DFT results

| Crystal | Symmetry | Method | Result |
|---|---|---|---|
| Ti2TaSn | Cmcm, orthorhombic | DFT-r2SCAN | cell volume (Z = 4) 286.2 Å³ |
| Pt2TeO6 | P31m, trigonal | DFT-r2SCAN | cell volume (9 atoms) 113.2 Å³ |
| LuNi2Ga | Fm-3m, cubic | DFT-r2SCAN | cell volume 231.7 Å³; number of atoms in the cell 16 |
| NaCuSe | P4/nmm, tetragonal | SevenNet-l3i5 (machine-learned potential) | cell volume 115.2 Å³; number of formula units Z 2 |
| CaHgF4 | P4/mmm, tetragonal | mBEEF | cell volume 86.44 Å³; number of atoms in the cell 6 |
| OsBe | Pm-3m, cubic | DFT-r2SCAN | cell volume 21.64 Å³; number of formula units Z 1 |
| Ba2PdMoTe4 | P1, triclinic | DFT-r2SCAN | cell volume (48 atoms) 1665 Å³; volume per atom 34.68 Å³ |
| Ba2CuS3 | P-6, hexagonal | DFT-PBEsol | cell volume 203.3 Å³; number of formula units Z 1; volume per atom 33.88 Å³ |
| Cu5AgP | P4/mmm, tetragonal | PET-OMat-S (machine-learned potential) | cell volume 94.74 Å³; number of atoms in the cell 7 |
| SnH3CPO3 | P2_1/c, monoclinic | r²SCAN+rVV10 | cell volume 442.4 Å³; number of formula units Z 4 |
| Pd6AuSn | P-6m2, hexagonal | DFT-HSE06 | cell volume (Z = 1) 126.3 Å³ |
| Ni7Fe10O24 | C2/m, monoclinic | DFT-r2SCAN | cell volume (Z = 2) 837.2 Å³; volume per atom 10.21 Å³ |